tetragonal NiPdF4 in I41md; r²SCAN+U fit to orders, Monte Carlo; T_N (fit to magnetic configurations): 110 K
trigonal MnPtI6 in P312; r²SCAN+U; atomic volume: 39.5 A^3/atom
orthorhombic Li3Cu2Be in Pmm2; r2SCAN; mass per unit volume: 3.27 g/cm³; energy above the lowest-energy combination of other phases: 127 meV atom⁻¹; E_coh: 2.65 eV/atom; total DOS at the Fermi energy: 0.25 per eV per atom
cubic perovskite LiBaF3; PBE; mass per unit volume: 5.09 g/cm³; E_coh: 4.88 eV/atom [expt.: density = 5.24 g/cm³ (single crystal)]